{"compound": "HgZn5O6", "space_group": "C2/m", "method": "r2SCAN", "cell volume V [Å³]": 254.8, "number of formula units Z": 2}
{"compound": "SnNiCo2", "space_group": "P4/mmm", "method": "HSE06", "cell volume (Z = 1) [Å³]": 53.96}
{"compound": "CeB6", "space_group": "Pm-3m", "method": "BEEF-vdW", "cell volume (7 atoms) [Å³]": 70.56}
{"compound": "alpha-Li2O", "method": "SevenNet-0 (machine-learned potential)", "conventional cell volume [Å³]": 101.1, "number of formula units Z": 4}
{"compound": "beta-brass (ZnCu)", "method": "optB88-vdW", "volume of the conventional unit cell [Å³]": 25.96, "number of atoms in the cell": 2, "volume per atom [Å³]": 12.98}
{"compound": "CdMnC2O6", "space_group": "R-3", "method": "PBEsol", "conventional cell volume (hexagonal axes) [Å³]": 321.0, "number of formula units Z": 3, "volume per atom [Å³]": 10.70}
{"compound": "Ir5Lu6Li25", "space_group": "P4/mmm", "method": "r2SCAN", "conventional cell volume (Z = 2) [Å³]": 1429}
{"compound": "FeCo2Rh", "space_group": "Pnma", "method": "HSE06", "remark": "doubtful: it relaxed to a cell whose proportions differ from the given one's by over 8%", "volume of the unit cell (16 atoms) [Å³]": 206.3, "volume per atom [Å³]": 12.90}
{"compound": "CoO", "space_group": "R-3m", "method": "PBE", "remark": "doubtful: this method may have relaxed the cell to another structure than the given one", "unit cell volume (hexagonal axes, 6 atoms) [Å³]": 55.30}
{"compound": "InPd2Li", "space_group": "Fm-3m", "method": "PET-OMAD-S (machine-learned potential)", "unit cell volume [Å³]": 243.8, "number of formula units Z": 4, "volume per atom [Å³]": 15.24}
{"compound": "Ga3Au3Hf2K", "space_group": "P-6m2", "method": "r²SCAN+rVV10", "volume of the unit cell [Å³]": 187.7, "number of formula units Z": 1}
{"compound": "ZnCd3SSe3", "space_group": "P3m1", "method": "PBEsol", "conventional cell volume [Å³]": 207.1, "number of atoms in the cell": 8}
{"compound": "AgBa4P", "space_group": "P2/m", "method": "PET-MAD-S 1.6 (machine-learned potential)", "volume of the unit cell [Å³]": 299.3, "number of atoms in the cell": 6}
{"compound": "Ti2CaBaO6", "space_group": "Pm", "method": "rigid-ion Morse (force field)", "remark": "doubtful", "volume of the unit cell [Å³]": 121.1, "number of formula units Z": 1}
{"compound": "PtNi3Y2As4", "space_group": "P-4m2", "method": "r2SCAN", "unit cell volume [Å³]": 166.1, "number of atoms in the cell": 10, "volume per atom [Å³]": 16.61}
{"compound": "TlSc3", "space_group": "Pm-3m", "method": "r2SCAN", "volume of the unit cell [Å³]": 92.32, "number of formula units Z": 1}